Simulation summary

DyRh3B (space group Pm-3m) by r2SCAN (remark: 4f levels left out) => computed E_gap 0.00 eV
BaCuSbSe3 (space group Cmcm) by HSE06 => computed minimum direct band gap 1.31 eV, D_calc 5.95 g/cm3
rutile MgF2 (space group P42/mnm) by B3LYP => computed E_gap 9.59 eV; vs observed: band gap 12.0 eV
Au3Cs3Sb2 (space group Cmce, No. 64) by r2SCAN => atomic volume 40.1 Å3/atom